Computed values

We ran DFT-r2SCAN on Sn3Se2Te (space group C2/c) and found that its cell volume V is 693.9 Å³ and its number of atoms in the cell is 24.